DFT results

- NbBO₄ (100)/Ge (110) heterointerface: r2SCAN+rVV10 with HSE06 band edges hole barrier from NbBO₄ into Ge -3.79 eV, electron barrier from Ge into NbBO₄ -0.16 eV
- In₂O₃ (100)/GeAsSe (001) heterointerface: r2SCAN+rVV10 with HSE06 band edges hole barrier from In₂O₃ into GeAsSe -1.71 eV, electron barrier from GeAsSe into In₂O₃ -1.38 eV
- Cu₂MgSiSe₄ (010)/hexagonal ZnS (101̄0) [4H polytype] heterointerface: r2SCAN+rVV10 with HSE06 band edges hole barrier from Cu₂MgSiSe₄ into ZnS 0.97 eV, electron barrier from ZnS into Cu₂MgSiSe₄ -0.35 eV
- PtO₂ (100)/MgWO₄ (010) heterointerface: r2SCAN+rVV10 with HSE06 band edges hole barrier from PtO₂ into MgWO₄ 1.53 eV, electron barrier from MgWO₄ into PtO₂ -1.17 eV
- CuInSe₂ (110)/AlInP₂ (100) [zincblende (110)] heterointerface: r2SCAN+rVV10 with dielectric-dependent hybrid r2SCAN band edges (remark: not checked against measurements) hole barrier from CuInSe₂ into AlInP₂ 0.39 eV, electron barrier from AlInP₂ into CuInSe₂ -1.20 eV
- Fm-3m K2PtCl6(111) on Fm-3m Tl2PtCl6(111): r2SCAN+rVV10 with HSE06 band edges hole barrier from K₂PtCl₆ into Tl₂PtCl₆ -0.333 eV, electron barrier from Tl₂PtCl₆ into K₂PtCl₆ 0.0312 eV
- InGaAs₂ (112) [zincblende (110)]/AgInS₂ (110) heterointerface, fit 2: r2SCAN+rVV10 (remark: not checked against measurements) hole barrier from InGaAs₂ into AgInS₂ 0.67 eV, electron barrier from AgInS₂ into InGaAs₂ 0.12 eV
- ZrS₂ (0001)/SnTe (100) heterointerface: r2SCAN+rVV10 with HSE06 band edges hole barrier from ZrS₂ into SnTe -1.76 eV, electron barrier from SnTe into ZrS₂ -0.340 eV
- LiBr (110)/Li₃N (101̄0) heterointerface: r2SCAN+rVV10 with HSE06 band edges hole barrier from LiBr into Li₃N -3.73 eV, electron barrier from Li₃N into LiBr 0.394 eV
- Bi₂O₂Se (112)/BaAl₂Te₄ (100) heterointerface: r2SCAN+rVV10 with HSE06 band edges hole barrier from Bi₂O₂Se into BaAl₂Te₄ 0.09 eV
- AgBr (110)/trigonal SiO₂ (011̄1) heterointerface: r2SCAN+rVV10 with HSE06 band edges hole barrier from AgBr into SiO₂ 2.87 eV, electron barrier from SiO₂ into AgBr -3.05 eV
- orthorhombic BiVO₄ (010)/TaON (100) heterointerface: r2SCAN+rVV10 with HSE06 band edges hole barrier from BiVO₄ into TaON -0.87 eV
- Sb₂Se₃ (100)/SrWO₄ (001) heterointerface: r2SCAN+rVV10 with HSE06 band edges hole barrier from Sb₂Se₃ into SrWO₄ 2.78 eV, electron barrier from SrWO₄ into Sb₂Se₃ -1.83 eV
- AlGa₃N₄ (010) [wurtzite (11-20)]/Sr₃BiN (100) heterointerface: r2SCAN+rVV10 with HSE06 band edges hole barrier from AlGa₃N₄ into Sr₃BiN -2.57 eV, electron barrier from Sr₃BiN into AlGa₃N₄ 0.43 eV
- ZnAl₂Se₄ (100)/Si (110) heterointerface, fit 3: r2SCAN+rVV10 with HSE06 band edges hole barrier from ZnAl₂Se₄ into Si -0.681 eV, electron barrier from Si into ZnAl₂Se₄ 1.43 eV
- R-3m Bi2Se3(0001) on Cmc21 Ag2GeS3(100): r2SCAN+rVV10 with HSE06 band edges hole barrier from Bi₂Se₃ into Ag₂GeS₃ 0.19 eV
- Cmc21 Ge2ON2(110) on Fm-3m Ar(110): r2SCAN+rVV10 with HSE06 band edges hole barrier from Ge₂ON₂ into Ar 3.16 eV, electron barrier from Ar into Ge₂ON₂ -2.79 eV
- Si₂CN₄ (100)/CsBr (110) heterointerface: r2SCAN+rVV10 with HSE06 band edges hole barrier from Si₂CN₄ into CsBr -0.596 eV, electron barrier from CsBr into Si₂CN₄ -0.394 eV
- monoclinic HfZrO₄ (001) [ferroelectric hafnia (100)]/Ba₄As₂O (001) heterointerface: r2SCAN+rVV10 with HSE06 band edges hole barrier from HfZrO₄ into Ba₄As₂O -3.58 eV, electron barrier from Ba₄As₂O into HfZrO₄ 1.01 eV
- PbTe (110)/GdScO₃ (100) heterointerface, fit 2: r2SCAN+rVV10 with HSE06 band edges (remark: 4f levels left out) hole barrier from PbTe into GdScO₃ 2.73 eV, electron barrier from GdScO₃ into PbTe -3.16 eV
- InTaO₄ (111̄)/BiCuS₂ (001) heterointerface: r2SCAN+rVV10 with HSE06 band edges hole barrier from InTaO₄ into BiCuS₂ -2.46 eV, electron barrier from BiCuS₂ into InTaO₄ 1.70 eV
- hexagonal CdS (112̄0)/Li₂AgSb (110) heterointerface: r2SCAN+rVV10 with HSE06 band edges hole barrier from CdS into Li₂AgSb -1.88 eV, electron barrier from Li₂AgSb into CdS -0.35 eV
- Fm-3m Mg2Ge(110) on Ibam Ba2ZnAs2(010): r2SCAN+rVV10 with HSE06 band edges hole barrier from Mg₂Ge into Ba₂ZnAs₂ 0.43 eV, electron barrier from Ba₂ZnAs₂ into Mg₂Ge -0.27 eV
- rhombohedral LaAlO₃ (101̄4)/CeO₂ (110) heterointerface: r2SCAN+rVV10 with HSE06 band edges hole barrier from LaAlO₃ into CeO₂ 0.15 eV, electron barrier from CeO₂ into LaAlO₃ 1.91 eV
- Fm-3m SrF2(111) on R-3m Ba2NF(0001): r2SCAN+rVV10 with HSE06 band edges hole barrier from SrF₂ into Ba₂NF -6.36 eV, electron barrier from Ba₂NF into SrF₂ 0.869 eV
- MoO₃ (100)/Ag₃AsSe₃ (112̄0) heterointerface: r2SCAN+rVV10 with HSE06 band edges hole barrier from MoO₃ into Ag₃AsSe₃ -3.19 eV, electron barrier from Ag₃AsSe₃ into MoO₃ -1.34 eV
- SrCaSi (100)/TbPO₄ (110) heterointerface: r2SCAN+rVV10 with HSE06 band edges (remark: 4f levels left out) hole barrier from SrCaSi into TbPO₄ 5.71 eV, electron barrier from TbPO₄ into SrCaSi -1.36 eV
- La₂O₂Te (103)/TlCl (110) heterointerface: r2SCAN+rVV10 with HSE06 band edges hole barrier from La₂O₂Te into TlCl 1.67 eV, electron barrier from TlCl into La₂O₂Te 2.02 eV
- HgF₂ (111)/CaF₂ (111) heterointerface: r2SCAN+rVV10 with HSE06 band edges hole barrier from HgF₂ into CaF₂ 1.12 eV, electron barrier from CaF₂ into HgF₂ -5.89 eV
- Fm-3m PbS(110) on F-43m InP(110), fit 2: r2SCAN+rVV10 with HSE06 band edges hole barrier from PbS into InP 0.312 eV, electron barrier from InP into PbS -0.627 eV
- CuBS₂ (101)/Bi₄Ge₃O₁₂ (110) heterointerface: r2SCAN+rVV10 with HSE06 band edges hole barrier from CuBS₂ into Bi₄Ge₃O₁₂ 1.51 eV
- P-4m2 AlInAs2(100) [zincblende (110)] on P63/mmc YCuO2(11-22), fit 2: r2SCAN+rVV10 with HSE06 band edges hole barrier from AlInAs₂ into YCuO₂ 1.19 eV, electron barrier from YCuO₂ into AlInAs₂ -1.34 eV